r2SCAN run on In2Pd2Sc (space group P-3m1) finished: unscreened intraband plasma energy = 4.76 eV, minimum principal-axis bare plasma energy ħω_p,min = 4.11 eV, lowest plasmon energy = 11.44 eV, percentage of solar radiation absorbed by an opaque slab = 47 %, luminous transmittance T_lum for a 10 nm thin film = 24 %, width of the photon-energy range with hyperbolic dispersion = 0.00 eV
r2SCAN run on Zn3Zr2 (space group P4/mbm) finished: imaginary part of the interband dielectric function at 3 eV = 11, imaginary part of the interband dielectric function at 5 eV = 8.8
r²SCAN+U run on KMnCl3 (space group P4/mbm) finished: size of the Mn NMR quadrupolar coupling C_Q = 8.02 MHz, maximum manganese nuclear quadrupole resonance (NQR) frequency = 2.41 MHz
PBEsol run on GaPt2Mg4Si (space group P-6m2) finished: lowest optical-branch frequency at the BZ center (negative for an imaginary mode) = 71.17 1/cm, basal-plane resistivity due to electron-phonon scattering at room temperature = 5.211 μΩ-cm, phonon-limited resistivity along the c axis at room temperature = 129.8 μΩ-cm, total EPC strength λ = 0.170, electron mean free path (EMFP) at room temperature = 26.17 nm
r²SCAN+rVV10 run on tungsten (100)/monolayer WSSe (S side down) junction finished: ideal work of separation (unrelaxed) = 1.977 J/m^2, equilibrium interlayer distance d_eq = 2.23 Å, work function Φ of the contact = 4.211 eV, vacuum-level shift ΔE_vac upon sheet adsorption = -0.376 eV
r2SCAN run on Co4EuCeSi4 (space group P4/mmm) finished: real part ε_1 of the complex permittivity for 633 nm light = -1.1, imaginary relative permittivity (2nk) at 633 nm = 15
r²SCAN+rVV10 run on Y5Sb3 (space group P6_3/mcm) finished: G-modulus = 43.0 GPa, E-modulus = 108 GPa, Poisson's ratio ν = 0.25, crystal density = 6.15 g/cm^3, bulk modulus under hydrostatic loading = 71.3 GPa, elastic anisotropy (universal index) = 0.09
BEEF-vdW run on Ti3Te4 (space group C2/m), on the lattice of Ga3Te4 finished: magnetic moment = 0.57 μB/atom
r²SCAN+rVV10 run on MgSe2 (100) on top of BiCuS2 (001) finished: interface separation energy = 0.419 J/m^2, d_min (film–substrate) = 2.40 Å, interface dipole potential = -0.285 eV
r2SCAN run on Y3Ca4S8 (space group C2/m) (remark: metallic, and in good metals electrons carry most of the heat) finished: bulk modulus divided by modulus of rigidity = 1.50, v_l = 6.29 km/s, transverse wave speed c_T = 3.74 km/s, average speed of sound = 4.14 km/s, Debye temperature = 431 K, glass limit of κ_lat = 0.94 W/m-K
r2SCAN run on MnPd5Ge (space group P4/mmm) finished: magnetic moment = 0.00 μB/atom
r²SCAN+rVV10 run on Mg2Ba2As2O (space group P6_3/mmc) finished: mean on-site force constant Φ_ii of Ba = 86 N/m, mean on-site force constant Φ_ii of Mg = 110 N/m, mean on-site force constant Φ_ii of As = 86 N/m, mean on-site force constant Φ_ii of O = 138 N/m
r²SCAN+rVV10 run on In2S5 (space group Cc) finished: formation energy per atom = -0.48 eV atom⁻¹
HSE06 run on luzonite-type In3GaAs4 (space group P-43m), (210) surface, ending in half a plane of InGa over As, from the bulk band edges finished: valence band maximum below the vacuum level = 5.00 eV
r2SCAN run on Zr2Ni3IrSi4 (space group P-4m2) (remark: metallic, and in good metals electrons carry most of the heat) finished: bulk modulus divided by modulus of rigidity = 2.38, v_l = 6.19 km/s, transverse wave speed c_T = 3.21 km/s, average speed of sound = 3.59 km/s, Debye temperature = 444 K, glass limit of κ_lat = 1.2 W/m-K
PBEsol run on AgZnGa, (11-20) film, about 9 Å thick, with Au for the outermost Ag finished: workfunction = 4.57 eV
r²SCAN+rVV10 with HSE06 band edges run on WSeS (space group P-6m2), W vacancy, site 1d at 1/3 2/3 0.5, in the growth that favours it most finished: energy of formation for net charge +2 with the electron chemical potential at the VBM = 3.88 eV, energy of formation for net charge +1 with the electron chemical potential at the VBM = 3.36 eV, energy of formation for net charge 0 with the electron chemical potential at the VBM = 3.52 eV, energy of formation for net charge -1 with the electron chemical potential at the VBM = 4.30 eV, energy of formation for net charge -2 with the electron chemical potential at the VBM = 5.55 eV, energy of formation for net charge -3 with the electron chemical potential at the VBM = 7.38 eV
r²SCAN+rVV10 shifted to the HSE06 gap run on ScOCl (space group Pmmn) finished: static index of refraction (electronic only) = 1.85, high-frequency dielectric constant = 3.42, refractive index at a wavelength of 589 nm = 1.88, long-wavelength Δn = 0.100, 589 nm birefringence = 0.109, Abbe coefficient = 38
r2SCAN run on Sn2PdCa (space group Cmcm) finished: interband ε_2 averaged over 800–2500 nm = 22
PBE0 run on alpha-quartz SiO2 (space group P3221), Ga on Si's site next to interstitial Li (remark: Ga_Si–Li_i can rearrange into a lower defect) finished: complex binding energy (Ga_Si^{×} + Li_i^{•} ⇌ (Ga_Si–Li_i)^{•}, positive means attraction) = 0.37 eV, complex binding energy (Ga_Si′ + Li_i^{•} ⇌ (Ga_Si–Li_i)^{×}, positive means attraction) = 1.39 eV
r²SCAN+rVV10 run on TaFeTe3 (space group P2_1/m) finished: Fe-projected spin moment magnitude from a calculation with spin-orbit coupling = 2.78 μB, Ta-projected spin moment magnitude from a calculation with spin-orbit coupling = 0.33 μB
HSE06 run on LaLiSe2 (space group R-3m) finished: formation energy per atom = -1.93 eV atom⁻¹
r²SCAN with spin–orbit coupling run on HgSH (space group P2_1/c) finished: spin splitting of the valence band = 0.00 meV, α (VB spin splitting) = 0.00 eV Å, SOC-induced conduction-band spin splitting = 0.00 meV, spin-splitting strength α in the conduction band = 0.00 eV Å
r2SCAN run on LaAl3(BO3)4 (space group R32) (remark: signs depend on the cell's orientation) finished: lattice contribution to the linear electro-optic coefficient r11 = -0.50 pm/V, lattice contribution to the linear electro-optic coefficient r41 = 0.03 pm/V
optPBE-vdW run on Zr2NbPtS8 (space group Imm2) finished: DOS within ~0.4 eV of E_F = 0.420 states/eV per atom
r2SCAN run on NiAs-type MnSb finished: V_zz at the Mn nucleus = -2.87 ×10²¹ V/m², Mn quadrupolar asymmetry parameter η_Q = 0.00, size of the Mn NMR quadrupolar coupling C_Q = 22.9 MHz, maximum manganese nuclear quadrupole resonance (NQR) frequency = 6.88 MHz, V_zz at the Sb nucleus = 3.85 ×10²¹ V/m², Sb quadrupolar asymmetry parameter η_Q = 0.00
MACE-MPA-0 (machine-learned potential) run on AuRb2Cl (space group R-3m), neutral lithium interstitial, 28-atom simulation cell, with respect to the elemental phases finished: formation energy = 0.22 eV
r²SCAN+rVV10 run on ZnAg2SiTe4 (space group I-4), 300 K finished: lattice component of thermal conductivity (κ_l) = 1.1 W/m-K, monoisotopic lattice thermal conductivity = 1.1 W/m-K, phonon thermal conductivity κ_ph in grains of size 100 nm = 0.74 W/m-K, lattice thermal diffusivity (D_lat) = 0.79 mm²/s, constant-volume volumetric heat capacity ρc_v = 1.35 MJ/(m³ K), heat-capacity-weighted anharmonic linewidth (% of frequency) = 3.8
r²SCAN+rVV10 run on Ca2Tl3Cl7 (space group Cmmm) finished: effective mass of holes in the a direction = 2.3 mₑ, m_h* along c = 24 mₑ, b-axis hole mass m_h,b = 32 mₑ
PBEsol run on In9GaPb2 (space group P4/mmm), +1% biaxial strain in the (010) plane finished: mean atomic volume = 26.3 Å³ per atom
r2SCAN run on Au2CuPd (space group P4/mmm) finished: formation energy per atom = -0.10 eV atom⁻¹
r²SCAN shifted to the HSE06 gap run on B2 RbH finished: static index of refraction (electronic only) = 1.71, high-frequency dielectric constant = 2.91, refractive index at a wavelength of 589 nm = 1.76, Abbe coefficient = 19, photon energy hν at the 1 per micron onset of direct absorption = 4.30 eV, theoretical absorption onset relative to the band gap = 0.98 eV